{"formula": "monoclinic PaCdRb₂Se₄", "sg": "No. 10", "xc": "r2SCAN+rVV10", "Pa spin moment magnitude (with SOC) [μB]": 0.90}
{"formula": "trigonal WY₂Ba₃O₉ (101̄0)", "sg": "No. 164", "case": "outermost layer a half-occupied layer of O, subsurface BaY", "xc": "r2SCAN", "offset of occupied surface levels above the VB edge [eV]": 0.11, "azimuthally averaged tensile surface stress [N/m]": 1.3}
{"formula": "Cs2H2SSe", "sg": "P-1", "case": "at 1.5 GPa", "xc": "revPBE0", "theoretical smallest valence-to-conduction band gap at the same k-point [eV]": 4.770, "median energy of optical transitions [eV]": 9.737}
{"formula": "triclinic CaB₃O₃(OH)₅·H₂O", "sg": "No. 2", "xc": "r2SCAN+rVV10", "electric field gradient Vzz at Ca [×10²¹ V/m²]": -1.02, "electric field gradient asymmetry η at the calcium nucleus": 0.49, "magnitude of CQ(Ca) [MHz]": 1.01, "max. NQR freq. (Ca) [MHz]": 0.211}
{"formula": "tetragonal Au₅Ca₂Si", "sg": "No. 107", "xc": "r2SCAN", "remark": "elastically unstable", "second-order elastic constant C11 [GPa]": 80.1, "second-order elastic constant C12 [GPa]": 84.5, "second-order elastic constant C13 [GPa]": 71.9, "second-order elastic constant C33 [GPa]": 80.3, "second-order elastic constant C44 [GPa]": 10.0, "second-order elastic constant C66 [GPa]": 24.2}
{"formula": "cubic iridium triantimonide (IrSb₃)", "sg": "No. 204", "xc": "r2SCAN", "one-dimensional root-mean-square displacement of antimony at 0 K [pm]": 3.3, "one-dimensional root-mean-square displacement of antimony at 300 K [pm]": 6.8, "one-dimensional root-mean-square displacement of iridium at 0 K [pm]": 2.7, "one-dimensional root-mean-square displacement of iridium at 300 K [pm]": 5.7}
{"formula": "Mn2Fe3Co5", "sg": "P4/mmm", "xc": "PBEsol+DMFT", "largest paramagnetic-state d-shell local moment at long times [μB]": 1.503, "maximum instantaneous local moment of a d shell [μB]": 2.241, "m*/m_band": 2.382}
{"formula": "CsNa2Bi", "sg": "Fm-3m", "xc": "LDA", "minimum optical phonon frequency ω_min at the Γ point (imaginary modes negative) [cm^-1]": 56.58}
{"formula": "monoclinic VAs₂O₇", "sg": "No. 4", "xc": "r2SCAN+U and HSE06", "maximum thickness-shear-mode (TSM) coupling coefficient k² [%]": 3.6, "highest transverse thin-film piezoelectric coefficient e31,f [C m⁻²]": 0.36, "max. energy harvesting FoM [GPa]": 1.2}
{"formula": "La2Cu3In", "sg": "Fmmm", "xc": "r2SCAN", "electric field gradient Vzz at In [×10²¹ V/m²]": 5.47, "electric field gradient asymmetry η at the indium nucleus": 0.77, "magnitude of CQ(In) [MHz]": 102, "max. NQR freq. (In) [MHz]": 16.2}
{"formula": "CaPbTe2", "sg": "P4/mmm", "case": "on the lattice of CaSnTe2", "xc": "HSE06", "theoretical bandgap [eV]": 1.34}
{"formula": "triclinic VAuCl₆", "sg": "No. 2", "xc": "r2SCAN+U+rVV10", "highest magnetic moment on any atom [μB]": 1.72, "μ_0M_s [T]": 0.00, "E(lowest non-FM order) − E(FM) [meV per magnetic atom]": -6}
{"formula": "a-Ta₀.₇₃Y₀.₂₇O₂.₂₃", "xc": "r2SCAN+rVV10", "remark": "a learned potential made the glass", "density (d) [g/cm3]": 7.192, "Young's modulus (Y) [GPa]": 92.9, "average number of nearest neighbors per cation": 6.02, "average bond length [Å]": 2.078, "per-atom formation energy [eV atom⁻¹]": -3.25}
{"formula": "monoclinic NpY₂Cs₂S₆", "sg": "No. 12", "xc": "r2SCAN+rVV10", "electric field gradient Vzz at Cs [×10²¹ V/m²]": -13.2, "electric field gradient asymmetry η at the cesium nucleus": 0.05, "magnitude of CQ(Cs) [MHz]": 1.10, "max. NQR freq. (Cs) [MHz]": 0.235, "electric field gradient Vzz at Y [×10²¹ V/m²]": 2.61, "electric field gradient asymmetry η at the yttrium nucleus": 0.11}
{"formula": "CoPtCu", "sg": "Imm2", "xc": "PET-OMat-S (machine-learned potential)", "minimum optical phonon frequency ω_min at the Γ point (imaginary modes negative) [cm^-1]": 132.0}
{"formula": "Sr2Fe2O5", "sg": "Ima2", "xc": "r2SCAN", "highest magnetic moment on any atom [μB]": 3.76, "μ_0M_s [T]": 0.00, "E(lowest non-FM order) − E(FM) [meV per magnetic atom]": -302, "expt.": "Sr2Fe2O5 (Pnma): ordered moment = 4.5 μB (for Fe, 77 K)"}
{"formula": "tetragonal Rh₄HfLa₂As₃", "sg": "No. 115", "xc": "r2SCAN", "cell volume per atom [Å³ per atom]": 19.1}
{"formula": "Ba2PdPt4Sb3", "sg": "P-4m2", "case": "121Sb Mössbauer spectrum", "xc": "r2SCAN", "average Mössbauer isomer shift (IS) referenced to InSb [mm/s]": 1.14}
{"formula": "LaRhHg", "sg": "Cmcm", "xc": "r2SCAN", "hyperbolic bandwidth [eV]": 0.00, "average imaginary part of the interband relative permittivity (800–2500 nm)": 40}
{"formula": "tetragonal SnGaAgTe₄", "sg": "No. 82", "xc": "r2SCAN+rVV10", "electric field gradient Vzz at Ag [×10²¹ V/m²]": 0.25, "electric field gradient asymmetry η at the silver nucleus": 0.00, "electric field gradient Vzz at Ga [×10²¹ V/m²]": 1.62, "electric field gradient asymmetry η at the gallium nucleus": 0.00, "magnitude of CQ(Ga) [MHz]": 6.71, "max. NQR freq. (Ga) [MHz]": 3.36}
{"formula": "rhombohedral La₄ON₂", "sg": "No. 166", "xc": "r2SCAN+rVV10", "real part of the dielectric function at 633 nm": -1.9, "imaginary part of the dielectric function at 633 nm": 4.3}
{"formula": "tetragonal Sr₄SbP₂", "sg": "No. 122", "xc": "r2SCAN+rVV10", "electronic DOS at the Fermi energy [per eV per atom]": 0.85}
{"formula": "orthorhombic GaZn₂PdMg", "sg": "No. 63", "xc": "r2SCAN", "electric field gradient Vzz at Mg [×10²¹ V/m²]": -1.13, "electric field gradient asymmetry η at the magnesium nucleus": 0.23, "magnitude of CQ(Mg) [MHz]": 5.45, "max. NQR freq. (Mg) [MHz]": 1.62, "electric field gradient Vzz at Pd [×10²¹ V/m²]": -2.70, "electric field gradient asymmetry η at the palladium nucleus": 0.22}
{"formula": "orthorhombic GaNi₂YSr₂O₇", "sg": "No. 46", "xc": "r2SCAN+U", "second-order elastic constant C11 [GPa]": 210, "second-order elastic constant C12 [GPa]": 67.9, "second-order elastic constant C13 [GPa]": 59.7, "second-order elastic constant C22 [GPa]": 216, "second-order elastic constant C23 [GPa]": 59.8, "second-order elastic constant C33 [GPa]": 246}